First-principles data

We ran PBEsol on HSE06 bands on electron carriers in ordered Cd0.125Zn0.875Se (F-43m) and found that its total DOS mass m_d* at T = 300 K is 0.13 m₀, its effective density of states N_eff at 300 K is 0.12 ×10¹⁹ per cm³, its modeled Seebeck coefficient at a carrier concentration of 1 × 10¹⁸ cm⁻³ and 300 K is -210 μV/K, its modeled maximum power factor at 300 K is 5.3 μW/(cm K²), its electronic contribution to the dielectric constant is 6.20 and its low-frequency dielectric constant ε(0) is 9.4.
We ran PBEsol on HSE06 bands on electron carriers in α-BeO and found that its total DOS mass m_d* at T = 300 K is 0.59 m₀, its effective density of states N_eff at 300 K is 1.1 ×10¹⁹ per cm³, its modeled Seebeck coefficient at a carrier concentration of 1 × 10¹⁸ cm⁻³ and 300 K is -390 μV/K, its modeled maximum power factor at 300 K is 29 μW/(cm K²), its electronic contribution to the dielectric constant is 2.90 and its low-frequency dielectric constant ε(0) is 6.9.
When electrons in Ga3AlP4 (P-43m) is calculated with PBEsol on HSE06 bands + SOC, the total DOS mass m_d* at T = 300 K is 1.3 m₀, the effective density of states N_eff at 300 K is 3.8 ×10¹⁹ per cm³, the modeled Seebeck coefficient at a carrier concentration of 1 × 10¹⁸ cm⁻³ and 300 K is -460 μV/K, the modeled maximum power factor at 300 K is 35 μW/(cm K²), the electronic contribution to the dielectric constant is 8.70 and the low-frequency dielectric constant ε(0) is 10.8.